formula; space group; method; theoretical lowest direct bandgap [eV]
La₂NiMnO₆ (lanthanum nickel manganese oxide); Fm3̄m; r²SCAN; 2.19